Formula, Symmetry, System, Theory, Remark, Result
Bi₃Se₄(0001) (R3̄m)/SiGe(110) (F4̄3m) junction, -, -, r2SCAN+rVV10, this method failed a lab check: work of separation, work of separation 1.40 J/m²
BaLaCoO4, Cm, -, r2SCAN+U, -, abs(C_Q) for La 52.7 MHz; highest pure quadrupole resonance frequency of lanthanum 11.3 MHz; principal component of the electric field gradient at the cobalt site 11.0 ×10²¹ V/m²; asymmetry parameter of the electric field gradient at Co 0.40; abs(C_Q) for Co 111 MHz; highest pure quadrupole resonance frequency of cobalt 23.5 MHz
YSb(100) (Fm3̄m)/SrCuAs(101̄0) (P6₃/mmc) junction, -, -, r2SCAN+rVV10, -, shortest interatomic distance across the interface 2.68 Å; interface dipole (ID) 0.41 eV
MgBe₄SSe₄, #160, +3% biaxial strain parallel to (101̄0), r2SCAN meta-GGA, -, volume 19.1 Å3/atom